{"formula": "Mg₃₁SnO₃₂", "sg": "Pm3̄m", "xc": "the study of doping limits (r2SCAN, against HSE06's band edges)", "lowest Fermi level attainable by p-type doping, referenced to the VBM [eV]": -0.44, "n-type Fermi-level limit below EC [eV]": 4.34}
{"formula": "CsNaSiAs₂", "sg": "Fddd", "xc": "the study of doping limits (r2SCAN, against HSE06's band edges)", "lowest Fermi level attainable by p-type doping, referenced to the VBM [eV]": -0.12, "n-type Fermi-level limit below EC [eV]": 0.47}